r²SCAN+rVV10 run on Fm-3m AgBr(100) on C2/c V2Se9(110) finished: work of separation = 0.363 J m⁻², shortest distance across the interface = 2.60 angstrom, interface dipole = 0.513 eV
r²SCAN+rVV10 run on Fm-3m LiBr(110) on R-3m KNdTe2(10-14) finished: work of separation = 0.375 J m⁻², shortest distance across the interface = 2.81 angstrom, interface dipole = 0.0287 eV
r²SCAN+rVV10 run on Fm-3m PtIn2(110) on Fm-3m SrSe(100) (remark: this method failed a lab check: work of separation) finished: work of separation = 0.729 J m⁻²
r²SCAN+rVV10 run on P-3m1 SnS2(0001)/P-6m2 GaSe(0001) finished: work of separation = 0.267 J m⁻², shortest distance across the interface = 3.70 angstrom, interface dipole = 0.211 eV